Calculated properties

MgZrAs (P4/nmm)
functional: r2SCAN meta-GGA
quadrupole coupling size (Zr): 20.2 MHz
highest NQR line (Zr): 6.06 MHz
field gradient Vzz (As): 4.17 ×10²¹ V/m²
field gradient's asymmetry (As): 0.00
quadrupole coupling size (As): 31.4 MHz
highest NQR line (As): 15.7 MHz

NaGe$_2$BO$_6$ (C2/c)
functional: r2SCAN meta-GGA
theoretical least direct gap: 4.47 eV